DFT results

compound	symmetry	system	theory	remark	result	observed
monoclinic LaScPd₂InGa	P2₁/m	-	PBEsol+DMFT	-	largest local d moment surviving at long times in the paramagnet 0.010 Bohr magnetons; largest instantaneous d-shell magnetic moment 0.767 Bohr magnetons; mass enhancement m*/m 1.006	-
triclinic SrAg₂PdCl₆	P1	-	r2SCAN	-	band gap Eg neglecting spin-orbit coupling (r2SCAN) 1.43 eV	-
orthorhombic KLuNiO₃	Cmcm	-	r²SCAN+U	-	density of states effective mass for electrons 9.1 m_0; Nc at 300 K 6.9e+20 cm⁻³; energy difference from the first conduction band to the next with the same spin 0.00 eV; hole effective mass 3.2 m_0; valence-band density-of-states effective mass 3.5 m_0; effective valence band density of states (300 K) 1.6e+20 cm⁻³	-
monoclinic SrSnS₂	Cm	hole carriers	r²SCAN + spin-orbit coupling	The undoped crystal's own electrons and holes change the coefficient by 10 μV/K or more up to 10¹⁸ per cm³ at 900 K, and the second set's often at heavier doping and lower temperature too. Those values hang on the gap, and on giving electrons and holes the same relaxation time. r2SCAN usually makes a gap too narrow. HSE06 gives these bands a gap of 0.82 eV	largest ratio of power factor to scattering time at 300 K 8.0 ×10¹⁰ W/(m K² s); largest ratio of power factor to scattering time at 600 K 25 ×10¹⁰ W/(m K² s); largest ratio of power factor to scattering time at 900 K 46 ×10¹⁰ W/(m K² s)	-
Cs2AgGdCl6	Fm-3m	-	r²SCAN+rVV10	-	effective valence band density of states (300 K) 3.6e+20 cm⁻³; energy separation to the next valence band of the same spin 0.00 eV; ΔE to VB top of opposite spin 0.05 eV	-
tetragonal Nb₃Pd₂ (101) surface	I4/mmm	11.0 Å thick film	MS-B86bl	doubtful: it includes the strain energy of another functional's geometry	surface energy σ 2.40 J m⁻²	-
HfV2C2	R-3m	-	PBEsol	-	formation energy -0.62 eV/atom	-
tetragonal GaCrAsO₆	P4₂nm	-	r²SCAN + spin-orbit coupling	-	mL(Cr) with spins along the c direction -0.027 Bohr magnetons	-
orthorhombic perovskite BiInO₃	Pna2₁	-	r2SCAN	-	formation energy -1.54 eV/atom	-
Y2MgAg5	I4/mmm	-	r2SCAN	-	DOS at the Fermi level 0.45 per eV per atom	-
triclinic C₁₆H₂₄O₆	P-1	-	r²SCAN+rVV10	-	mean atoms-in-molecules (AIM) charge on C 0.33 e; mean atoms-in-molecules (AIM) charge on H 0.08 e; mean atoms-in-molecules (AIM) charge on O -1.20 e	-
NdIrInAl3Ga	Fmmm	-	r2SCAN	not the ground state	N(E) within ~0.4 eV of EF 0.437 states/eV per atom; spin polarization ratio near the Fermi energy 40.19 %; highest spin moment of any atom 2.819 Bohr magnetons	-
SiO₂(amorphous)/HfO₂(largely crystalline) with a layer of 50% Al–50% Mg mixed oxide containing 3.6×10¹⁴ cations/cm²	-	-	r2SCAN	a learned potential made the glass; this method failed its lab check	threshold-voltage change (ΔVTH) -0.054 V; thickness increase 0.902 angstrom; relative energy per cation (crystalline oxide = 0) 0.301 eV	-
tetragonal Ce₂TiPdAs₂O₂	P-4m2	-	r2SCAN	-	magnetic moment 0.00 μ_B/atom	-
hexagonal Rh₃AlBi₂ (0001) surface	P6₃/mcm	-	r2SCAN	-	work function φ 4.22 eV	-
orthorhombic MgTe	Pmmn	temp. 300 K	r²SCAN+rVV10	-	lattice contribution to the thermal conductivity parallel to a 4.2 W/m·K; κph ∥ b 2.1 W/m·K; lattice thermal conductivity κl in the c direction 1.0 W/m·K	-
monoclinic Ni₂Ru	C2/m	-	r2SCAN	-	elastic stiffness C11 423 GPa; elastic stiffness C12 206 GPa; elastic stiffness C13 150 GPa; elastic stiffness C22 336 GPa; elastic stiffness C23 177 GPa; elastic stiffness C33 389 GPa	-
tetragonal BeTe	P4₂/mnm	uniaxial strain ∥ [110]: +2%, transverse dimensions constant	AM05	-	average high-frequency dielectric constant 6.997; long-wavelength index of refraction (isotropic average) 2.645	unstrained BeTe (F-43m): refractive index 2.65 (at 589 nm); unstrained BeTe (zinc blende, F-43m): electronic permittivity 7 (298 K, infrared reflection)
Fm-3m Pt(100) on F-43m YNiSb(100)	-	-	r²SCAN+rVV10	this method failed a lab check: work of separation	work of interfacial separation 3.75 J m⁻²	-
tetragonal InO	I4/mmm	O vacancy defect	r²SCAN with HSE06 band edges	further charges may be stable	ZPL (h⁺ capture at q = 0) 1.35 eV; relaxation energy for hole capture in charge state 0 0.56 eV; average phonon energy ⟨ħω⟩ for hole trapping at a defect of charge 0 30 meV; lower bound on the electron–phonon coupling strength (Huang–Rhys S) for hole capture at defect charge 0 18.3; classical hole capture barrier (q = 0) 0.28 eV; Eem (radiative h⁺ capture, initial charge 0) 0.79 eV	-
monoclinic CsSbPo₂	P2₁/c	Sr dopant on a Cs site, under the most favorable growth conditions for the defect	r²SCAN+rVV10 with HSE06 band edges	-	E_form (EF at midgap) 0.62 eV	-
bilayer TaFe2Te2	-	-	r²SCAN+rVV10	this method failed a lab check: work of separation	interlayer separation energy 0.370 J m⁻²	-
MgMnPt4Au2N2	I4/mmm	-	PBEsol	not the ground state	N(E) within ~0.2 eV of EF 0.382 states/eV per atom; spin polarization ratio near the Fermi energy -3.14 %; C11 207.2 GPa; C12 292.5 GPa; C13 140.3 GPa; C33 266.9 GPa	-
orthorhombic AuSn₄(010)/B1 NaI(100)	-	-	r²SCAN+rVV10	this method failed a lab check: work of separation	work of interfacial separation 0.32 J m⁻²	-
tetragonal NiTl₆	P4/mmm	-	MACE-MPA-0 (machine-learned potential)	-	mean atomic volume 27.8 A^3/atom	-
trigonal TiSnGeO₆	P-31c	-	r2SCAN	-	maximum phonon wavenumber 767 cm-1; highest zone-center longitudinal optical phonon frequency 767 cm-1; mean phonon frequency 410 cm-1; Debye temperature from the mean phonon frequency 787 K; largest gap in the phonon spectrum 12 cm-1; zero-point energy 76.3 meV atom⁻¹	-
tetragonal ordered Sc₀.₅Al₀.₅N	P4/mmm	-	PBEsol	-	lowest optical-branch frequency at the BZ center (negative for an imaginary mode) 183.2 cm-1	-
orthorhombic ScHf₂In₃	Cmmm	-	PET-MAD-S 1.6 (machine-learned potential)	-	mean atomic volume 21.5 A^3/atom	-
Ca2AgGe2	C2/m	-	r2SCAN	-	formation energy -0.61 eV/atom	-
rhombohedral IrNb₃(PO₄)₆	R3	-	r2SCAN	-	E_hull 0.0 meV atom⁻¹; cohesion energy 5.81 eV/atom; density 3.64 g/cm^3; formation energy with SOC -2.431 eV/atom	-
tetragonal ordered Mg₀.₅Zn₀.₅SiP₂	I-4	-	Hartree-Fock	doubtful: it includes the strain energy of another functional's geometry	formation energy referenced to the I-42d phases of MgSiP₂ and ZnSiP₂ 3.682 meV atom⁻¹	-
monoclinic Cs₆H₃IBr₂	C2/m	-	r²SCAN+rVV10	-	hole effective mass along the b axis 9.4 m_0; mh at 17° to the (001) plane normal 13 m_0; mh* (17° from a) 18 m_0	-